NbMoN2 (P63/mmc) / MACE-MPA-0 (machine-learned potential) / volume of the unit cell (8 atoms) 83.13 Å³
BaSr₅Ti₄O₁₄ (No. 65) / PBEsol / volume of the unit cell 623.5 Å³ / number of formula units Z 2
Au₂MnGeSe₄ (No. 121) / PBEsol / volume of the unit cell 388.8 Å³ / number of formula units Z 2 / volume per atom 24.30 Å³
TaTe₂Cl₆ (No. 2) / r2SCAN+rVV10 / volume of the unit cell 507.4 Å³ / number of formula units Z 2